Simulation summary

Compound, Space group, Case, Theory, Remark, Result
orthorhombic BiSbS3, Pnma, -, GW (G0W0@r²SCAN), -, theoretical minimum direct energy gap 1.97 eV; Z factor at the valence band edge 0.75; spectral weight of the quasiparticle peak at the CBM 0.79; theoretical energy gap including spin-orbit interaction 1.48 eV; theoretical lowest direct bandgap including spin-orbit interaction 1.51 eV
tetragonal MgKRbH4, I4mm, pressurized to 10 GPa, DFT (LDA), -, theoretical bandgap 3.40 eV
monoclinic BiAl7C32N16H32Br24, C2, -, r²SCAN+D4, -, E_form -0.37 eV atom⁻¹
tetragonal Ir3RhY2Si4, P-4m2, -, DFT-r2SCAN, "metallic, and in good metals electrons carry most of the heat", bulk/shear modulus ratio 1.64; P-wave velocity VP 5.79 km s⁻¹; vt 3.36 km s⁻¹; mean sound velocity vm 3.72 km s⁻¹; characteristic Debye temperature Θ 437 K; κ_min 1.1 W m-1 K-1
AlAs, -, "Ru migration by the interstitial mechanism, zinc-blende, charge 0, unpaired electrons: 2", RPA+ on r²SCAN's orbitals, -, 3D migration barrier 1.40 eV
SrCuAsF7, Pc, -, r²SCAN+rVV10, -, mean atomic volume 13.4 Å^3/atom
monoclinic Mn16O48ICl15, Pm, -, HSE06+D3, -, theoretical bandgap 2.11 eV
monoclinic RhNb2Te4, C2/m, -, DFT-r2SCAN, -, 44 component of the elastic stiffness tensor in Voigt notation 44.8 GPa; 55 component of the elastic stiffness tensor in Voigt notation 39.0 GPa; 66 component of the elastic stiffness tensor in Voigt notation 40.8 GPa; 15 component of the elastic stiffness tensor in Voigt notation -4.9 GPa; 25 component of the elastic stiffness tensor in Voigt notation 15.9 GPa; 35 component of the elastic stiffness tensor in Voigt notation 9.1 GPa
CdC2O4·3H2O, P-1, -, r²SCAN+rVV10 and r²SCAN, -, αe 9.45; mean energy of the longitudinal polar phonons 56 meV
orthorhombic MnTiSi2, Immm, -, DFT-r2SCAN, -, DOS at the Fermi level 0.42 per eV per atom
rhombohedral Nb2TiSe2S4, R3m, -, r²SCAN+rVV10, -, bulk modulus B 48 GPa
monoclinic Al2Ca3As4, C2/c, -, HSE06 + spin-orbit coupling, -, intrinsic σ/τ at 900 K 0.00016 ×10¹⁸ per Ω m s
cubic Rh4Sr3Ge4, I-43m, -, DFT-r2SCAN, -, DOS at the Fermi level 0.42 per eV per atom
orthorhombic PtRhVTa, Pmmm, -, DFT-r2SCAN, -, Vzz at the V nucleus 0.66 ×10²¹ V/m²
Ho2O2S, P-3m1, -, Boltzmann equation in r²SCAN+rVV10, -, "r2SCAN BTE coherent share of κ_lat at 300 K 0.44 %; ratio of maximum to minimum directional lattice thermal conductivity at 300 K from the Boltzmann transport equation with the r2SCAN functional 1.49; minimum over directions of the lattice thermal conductivity κl at 300 K from r2SCAN Boltzmann transport 13.43 W m-1 K-1; mean ratio of phonon line width to phonon frequency at 300 K (DFT-BTE, r2SCAN) 0.97 %; mean phonon thermal conductivity κph at 300 K calculated using r2SCAN with van der Waals corrections 17.85 W m-1 K-1"
tetragonal RhFeBaAs2, I-4m2, -, DFT-r2SCAN, -, DOS at the Fermi level 0.72 per eV per atom
AlSb–In0.6875Al0.3125P0.5Sb0.5 heterointerface on a (001) Al0.125Ga0.875Sb substrate, -, -, HSE06 + spin-orbit coupling, -, CBO (In0.6875Al0.3125P0.5Sb0.5 relative to AlSb) -0.539 eV; VBO (AlSb relative to In0.6875Al0.3125P0.5Sb0.5) 0.116 eV; theoretical Eg(AlSb) 1.467 eV; theoretical Eg(In0.6875Al0.3125P0.5Sb0.5) 1.044 eV
tetragonal NiMg8, I4/mmm, -, DFT-r2SCAN, -, DOS at the Fermi level 0.35 per eV per atom
monoclinic VCoO4, C2/m, absolute temperature 600 K, r²SCAN+U, -, third-order force as a percentage of the second-order force for classical thermal displacements 18; 4ph percentage of the scattering rate of heat-carrying modes 9; coherences' conductivity κC as a percentage of total lattice thermal conductivity 6
PbCdTe2, P3m1, -, r²SCAN+rVV10, without LO-TO splitting, highest optical phonon frequency at Γ 168 cm-1
monoclinic ordered In2Te3.5Se1.5, Pm, -, r²SCAN+rVV10, -, mean atomic volume 32.0 Å^3/atom
monoclinic Cd2HgS3, Cc, Na at the Hg position, "r²SCAN+rVV10, against HSE06's band edges", -, donor ionization energy 1.39 eV; acceptor level above the VBM 0.13 eV; depth of the defect's deepest level from the nearer band edge 0.13 eV
rhombohedral Ti3Si4C7, R3m, pressurized to 1.5 GPa, DFT-HSE06, -, theoretical bandgap 1.51 eV
trigonal In8Co, P31m, "neutral In vacancy (next to 1 Co and 8 In), 27 atoms per supercell", DFT-r2SCAN, -, average displacement of first-nearest-neighbor atoms away from the defect site -0.029 Å; largest displacement of a host atom 0.317 Å